We ran r2SCAN+rVV10 on HgCd$_{2}$S$_{3}$ in Cc and found that its cell volume is 605.3 Å³ and its number of atoms in the cell is 24.